{"formula": "Co4 Mn1 Si2 Ti1", "sg": "P4/mmm", "xc": "DFT-PBE", "volume [Å³/atom]": 11.5}
{"formula": "beta-tellurium trioxide", "xc": "DFT (r2SCAN)", "electronic permittivity by r2SCAN": 4.54}
{"formula": "K1 O3 Rb1 Sn2", "sg": "R-3m", "case": "antimony at the tin position (Sb_Sn), ε_biaxial = +1%, strain plane (0001) in the ordered-cell basis, Sb doping level 25%", "xc": "DFT-PBEsol", "lattice constant a [Å]": 6.156, "lattice constant c [Å]": 14.14, "mean distance from the doped site to its 3 nearest neighbours [Å]": 2.022, "change in volume per atom [%]": -1.376}
{"formula": "Sr2BiO3I", "sg": "P21/m", "xc": "r²SCAN+rVV10", "net moment [μB/atom]": 0.00}
{"formula": "Cu1 Pd2 Pt1", "sg": "P4/nmm", "xc": "DFT (r2SCAN)", "remark": "the magnetic order is undecided", "lead of parallel spins over the best other order [meV per magnetic atom]": 1}
{"formula": "C2 Rh3 Sr3", "sg": "P-62m", "case": "non-spin-polarized", "xc": "DFT (r2SCAN)", "energy of formation [eV/atom]": 0.01}
{"formula": "CdIn2S4", "sg": "Fd-3m", "xc": "DFT (r2SCAN)", "energy of formation [eV/atom]": -0.81}
{"formula": "MgCrN2", "sg": "Pna21", "xc": "r²SCAN+rVV10", "net moment [μB/atom]": 0.50}
{"formula": "Au1 K1 Te1", "sg": "P63/mmc", "xc": "DFT-PBEsol", "bulk modulus [GPa]": 32}
{"formula": "yttrium oxybromide", "sg": "P4/nmm", "xc": "optB86b-vdW", "density [g/cm³]": 4.99, "energy above competing phases [meV/atom]": -100}
{"formula": "B1 F4 N1 O2", "sg": "I-4", "xc": "the Bethe-Salpeter equation for an X-ray absorption spectrum (on r²SCAN's bands)", "cross-section at the first peak of the N K edge by the Bethe-Salpeter equation [Mb]": 15.25}
{"formula": "C1 N2 Nb1 Ti2", "sg": "I4mm", "xc": "DFT-PBEsol", "lowest optical phonon at the zone centre (negative if imaginary) [cm⁻¹]": 185.6}